Within r2SCAN with HSE06 band edges, a vacancy on the titanium sublattice in Ti₄SrBa₃O₁₂ (space group I4mm) (remark: further charges may be stable; By its imaginary polar vibration the perfect crystal would distort at 0 K, and these numbers are for the undistorted form) is found to have a zero-phonon energy for electron capture at a centre of charge +1 of 2.29 eV, a Franck–Condon relaxation energy on electron trapping by the +1 charge state of 1.15 eV, an avg. phonon energy (e⁻ capture at q = +1) of 94 meV, a lower bound on the HR factor for electron capture at charge +1 of 12.2, a classical barrier for nonradiative electron capture in the +1 charge state of 0.29 eV and an emission maximum assuming radiative electron capture by a center of charge +1 of 1.15 eV.